We ran SOGGA on monoclinic TaNbVO₆ (Cm) (parallel spins) and found that its atomic volume is 12.0 A^3/atom.

When hexagonal PrNiGe (P6₃/mmc) (spin polarisation off) is calculated with r²SCAN, the atomic volume is 20.6 A^3/atom.